DFT results

Crystal	Symmetry	Functional	Remark	Maximum-to-minimum directional phonon thermal conductivity ratio at 300 K from HSE06	HSE06 lattice thermal conductivity along the least conductive direction at 300 K [W/m·K]	Average lattice thermal conductivity at 300 K from the Boltzmann transport equation (HSE06) [W/m·K]
Cu3Se2S	No. 63	Boltzmann equation in the hybrid HSE06	without scattering by electrons; metallic, and in good metals electrons carry most of the heat; the lattice part leaves out scattering by electrons, so may be too high	2.87	1.19	2.54